| Compound | Symmetry | Case | Theory | Result |
|---|---|---|---|---|
| Y0.125Sb1.875S3 | Pnma, #62 | substitutionally disordered alloy | HSE06 | energy gap to the conduction band edge at the zone-boundary point k = (0, 0, 0.5) 1.92 eV; energy gap E_g from the VBM to the CB valley at k ≈ (0.04, 0.28, 0.01) 2.12 eV |
| IrAs1.5P1.5 | Im-3 | random alloy | HSE06 | E_c(P) − E_VBM 0.88 eV; E_c(H) − E_VBM 1.17 eV |
| LaSc0.625Lu0.375O3 | Pnma, #62 | substitutionally disordered alloy | HSE06 | energy gap E_g from the VBM to the CB valley at k ≈ (0.05, 0.04, 0.25) 5.99 eV; energy gap to the conduction band edge at the zone-boundary point k = (0.5, 0, 0.5) 6.30 eV |
| Ba2Sn0.5Zr0.5O4 | I4/mmm, #139 | substitutionally disordered alloy | HSE06 | energy gap to the conduction band edge at the Γ point 5.07 eV |